DFT results

Formula, Space group, Theory, Result
SmCH, C2/m, r²SCAN, "electrons per atom (filled shells, Sm 5d) 2.0; band centre from the Fermi level (filled shells, Sm 5d) -3.46 eV; electrons per atom (filled shells, C 2p) 3.0; band centre from the Fermi level (filled shells, C 2p) -4.83 eV; electrons per atom (filled shells, H 1s) 1.2; band centre from the Fermi level (filled shells, H 1s) -4.39 eV"
orthorhombic Y2RhPdGa4, No. 38, r²SCAN, "electrons per atom (filled shells, Y 4d) 2.0; band centre from the Fermi level (filled shells, Y 4d) -2.50 eV; electrons per atom (filled shells, Rh 4d) 8.4; band centre from the Fermi level (filled shells, Rh 4d) -2.39 eV; electrons per atom (filled shells, Pd 4d) 9.2; band centre from the Fermi level (filled shells, Pd 4d) -3.59 eV"
orthorhombic RbCuNpS3, No. 63, r²SCAN, "electrons per atom (filled shells, Rb 4p) 6.0; band centre from the valence band top (filled shells, Rb 4p) -10.78 eV; electrons per atom (filled shells, Cu 3d) 9.7; band centre from the valence band top (filled shells, Cu 3d) -1.94 eV; electrons per atom (filled shells, Np 6d) 2.4; electrons per atom (filled shells, Np 5f) 4.0"
orthorhombic Hf2Cu3Ga, No. 69, r²SCAN, "electrons per atom (filled shells, Hf 5d) 3.2; band centre from the Fermi level (filled shells, Hf 5d) -2.45 eV; electrons per atom (filled shells, Cu 3d) 9.6; band centre from the Fermi level (filled shells, Cu 3d) -3.44 eV; electrons per atom (filled shells, Ga 4s) 1.2; band centre from the Fermi level (filled shells, Ga 4s) -7.05 eV"
monoclinic La6IrPd3, No. 14, r²SCAN, "electrons per atom (filled shells, Pd 4d) 9.2; band centre from the Fermi level (filled shells, Pd 4d) -3.53 eV"
cubic MgAl3, No. 221, r²SCAN, "electrons per atom (filled shells, Al 3p) 2.4; band centre from the Fermi level (filled shells, Al 3p) -3.82 eV"
tetragonal ordered Zr0.5Ti2.5Zn2, No. 123, r²SCAN, "electrons per atom (filled shells, Zr 4d) 3.3; band centre from the Fermi level (filled shells, Zr 4d) -1.48 eV; electrons per atom (filled shells, Ti 3d) 3.1; band centre from the Fermi level (filled shells, Ti 3d) -1.33 eV; electrons per atom (filled shells, Zn 3d) 9.9; band centre from the Fermi level (filled shells, Zn 3d) -7.32 eV"
tetragonal CaPt5As, No. 123, r²SCAN, "electrons per atom (filled shells, Pt 5d) 9.1; band centre from the Fermi level (filled shells, Pt 5d) -2.96 eV; electrons per atom (filled shells, As 4s) 1.6; band centre from the Fermi level (filled shells, As 4s) -12.62 eV; electrons per atom (filled shells, As 4p) 3.4; band centre from the Fermi level (filled shells, As 4p) -5.63 eV"
monoclinic ordered Ge0.5Si0.5, No. 12, r²SCAN, "electrons per atom (filled shells, Ge 4s) 1.3; band centre from the valence band top (filled shells, Ge 4s) -9.06 eV; electrons per atom (filled shells, Ge 4p) 2.8; band centre from the valence band top (filled shells, Ge 4p) -3.40 eV; electrons per atom (filled shells, Si 3p) 2.7; band centre from the valence band top (filled shells, Si 3p) -3.51 eV"
trigonal La3Mg2Ga, No. 164, r²SCAN, "electrons per atom (filled shells, Ga 4p) 2.2; band centre from the Fermi level (filled shells, Ga 4p) -1.31 eV"
orthorhombic SrMn3(AsO4)3, No. 74, r2SCAN+U, "electrons per atom (filled shells, Mn 3d) 5.1; band centre from the valence band top (filled shells, Mn 3d) -2.87 eV; electrons per atom (filled shells, As 4s) 0.5; band centre from the valence band top (filled shells, As 4s) -9.77 eV; electrons per atom (filled shells, As 4p) 1.2; band centre from the valence band top (filled shells, As 4p) -6.04 eV"
cubic TiPdCuGa, No. 216, r²SCAN, "electrons per atom (filled shells, Ga 4s) 1.2; band centre from the Fermi level (filled shells, Ga 4s) -7.31 eV; electrons per atom (filled shells, Ga 4p) 2.8; band centre from the Fermi level (filled shells, Ga 4p) -3.36 eV"
tetragonal K4NiO4, No. 137, r2SCAN+U, "electrons per atom (filled shells, K 3p) 5.9; band centre from the valence band top (filled shells, K 3p) -12.86 eV; electrons per atom (filled shells, Ni 3d) 7.9; band centre from the valence band top (filled shells, Ni 3d) -4.33 eV; electrons per atom (filled shells, O 2p) 5.1; band centre from the valence band top (filled shells, O 2p) -1.54 eV"
orthorhombic Rb2PdWS4, No. 70, r2SCAN+rVV10, "electrons per atom (filled shells, Rb 4p) 6.0; band centre from the valence band top (filled shells, Rb 4p) -11.37 eV; electrons per atom (filled shells, Pd 4d) 9.1; band centre from the valence band top (filled shells, Pd 4d) -2.50 eV; electrons per atom (filled shells, W 5d) 4.8; electrons per atom (filled shells, S 3p) 4.7"
hexagonal PdAu6Sn, No. 187, r²SCAN, "electrons per atom (filled shells, Pd 4d) 9.5; band centre from the Fermi level (filled shells, Pd 4d) -2.05 eV; electrons per atom (filled shells, Au 5d) 9.7; band centre from the Fermi level (filled shells, Au 5d) -4.42 eV; electrons per atom (filled shells, Sn 5s) 1.7; band centre from the Fermi level (filled shells, Sn 5s) -7.37 eV"
tetragonal CaNi2SiAs, No. 107, r²SCAN, "electrons per atom (filled shells, As 4p) 4.1; band centre from the Fermi level (filled shells, As 4p) -4.17 eV"
monoclinic Y3In2Ga2, No. 12, r²SCAN, "electrons per atom (filled shells, Y 4d) 2.0; band centre from the Fermi level (filled shells, Y 4d) -1.73 eV; electrons per atom (filled shells, In 5s) 1.1; band centre from the Fermi level (filled shells, In 5s) -5.73 eV; electrons per atom (filled shells, In 5p) 2.3; band centre from the Fermi level (filled shells, In 5p) -2.07 eV"
monoclinic CsNaZnTe2, No. 15, r2SCAN+rVV10, "electrons per atom (filled shells, Te 5p) 5.2; band centre from the valence band top (filled shells, Te 5p) -1.45 eV"
monoclinic Cr2USe6, No. 12, r2SCAN+rVV10, "electrons per atom (filled shells, Cr 3d) 4.8; band centre from the Fermi level (filled shells, Cr 3d) -1.78 eV; electrons per atom (filled shells, U 6d) 2.8; electrons per atom (filled shells, U 5f) 2.8; band centre from the Fermi level (filled shells, U 5f) -1.05 eV; electrons per atom (filled shells, Se 4p) 4.3"
monoclinic La4Ru3, No. 12, r²SCAN, "electrons per atom (filled shells, La 5d) 2.2; band centre from the Fermi level (filled shells, La 5d) -1.92 eV; electrons per atom (filled shells, La 4f) 0.2; band centre from the Fermi level (filled shells, La 4f) -1.44 eV; electrons per atom (filled shells, Ru 4d) 7.4; band centre from the Fermi level (filled shells, Ru 4d) -1.82 eV"
monoclinic C6H17Ag2N3O5S2, No. 4, r2SCAN+rVV10, "electrons per atom (filled shells, Ag 4d) 9.9; band centre from the valence band top (filled shells, Ag 4d) -3.19 eV; electrons per atom (filled shells, C 2p) 2.4; band centre from the valence band top (filled shells, C 2p) -6.52 eV; electrons per atom (filled shells, O 2p) 4.8; band centre from the valence band top (filled shells, O 2p) -4.42 eV"
Ca2Mn2O7, P-1, r2SCAN+U, "electrons per atom (filled shells, Mn 3d) 4.8; band centre from the valence band top (filled shells, Mn 3d) -4.33 eV; electrons per atom (filled shells, O 2p) 4.9; band centre from the valence band top (filled shells, O 2p) -2.95 eV"
CeVO3, P21/c, r2SCAN+U, "electrons per atom (filled shells, Ce 5d) 1.2; band centre from the valence band top (filled shells, Ce 5d) -5.18 eV; electrons per atom (filled shells, Ce 4f) 1.2; band centre from the valence band top (filled shells, Ce 4f) -0.41 eV; electrons per atom (filled shells, V 3d) 3.1; band centre from the valence band top (filled shells, V 3d) -3.05 eV"
monoclinic AgGa5Al6, No. 12, r²SCAN, "electrons per atom (filled shells, Al 3p) 2.0; band centre from the Fermi level (filled shells, Al 3p) -4.77 eV"
Sc(Se2O6)(SeO3), Cc, r²SCAN, "electrons per atom (filled shells, Sc 3d) 1.1; band centre from the Fermi level (filled shells, Sc 3d) -3.87 eV; electrons per atom (filled shells, Se 4p) 1.8; band centre from the Fermi level (filled shells, Se 4p) -5.57 eV; electrons per atom (filled shells, O 2p) 4.8; band centre from the Fermi level (filled shells, O 2p) -3.01 eV"
tetragonal NdZnSbO, No. 129, r²SCAN, "electrons per atom (filled shells, Sb 5p) 4.4; band centre from the valence band top (filled shells, Sb 5p) -2.78 eV; electrons per atom (filled shells, O 2p) 4.8; band centre from the valence band top (filled shells, O 2p) -4.52 eV"
BaAuSnGe2, I4mm, r²SCAN, "electrons per atom (filled shells, Ba 5p) 6.0; band centre from the Fermi level (filled shells, Ba 5p) -14.04 eV; electrons per atom (filled shells, Au 5d) 9.6; band centre from the Fermi level (filled shells, Au 5d) -5.27 eV; electrons per atom (filled shells, Sn 5s) 1.5; band centre from the Fermi level (filled shells, Sn 5s) -7.57 eV"
tetragonal HfRh2Pd, No. 123, r²SCAN, "electrons per atom (filled shells, Hf 5d) 2.8; band centre from the Fermi level (filled shells, Hf 5d) -2.95 eV; electrons per atom (filled shells, Rh 4d) 8.3; band centre from the Fermi level (filled shells, Rh 4d) -2.50 eV; electrons per atom (filled shells, Pd 4d) 9.1; band centre from the Fermi level (filled shells, Pd 4d) -3.55 eV"
Ni14GaSi, P4/mmm, r²SCAN, "electrons per atom (filled shells, Ni 3d) 8.8; band centre from the Fermi level (filled shells, Ni 3d) -2.30 eV; electrons per atom (filled shells, Ga 4s) 1.3; band centre from the Fermi level (filled shells, Ga 4s) -7.89 eV; electrons per atom (filled shells, Ga 4p) 2.6; band centre from the Fermi level (filled shells, Ga 4p) -4.58 eV"
inverse Heusler Mn2NiGa, No. 216, r²SCAN, "electrons per atom (filled shells, Ga 4p) 3.0; band centre from the Fermi level (filled shells, Ga 4p) -3.67 eV"
tetragonal Ba2Au3ZnGa4, No. 115, r²SCAN, "electrons per atom (filled shells, Ga 4s) 1.5; band centre from the Fermi level (filled shells, Ga 4s) -6.03 eV; electrons per atom (filled shells, Ga 4p) 2.6; band centre from the Fermi level (filled shells, Ga 4p) -2.64 eV"
monoclinic Na3Mn2PuO6, No. 12, r2SCAN+U, "electrons per atom (filled shells, Mn 3d) 5.2; band centre from the valence band top (filled shells, Mn 3d) -2.60 eV; electrons per atom (filled shells, Pu 6d) 1.7; band centre from the valence band top (filled shells, Pu 6d) -4.48 eV; electrons per atom (filled shells, Pu 5f) 4.7; band centre from the valence band top (filled shells, Pu 5f) -2.42 eV"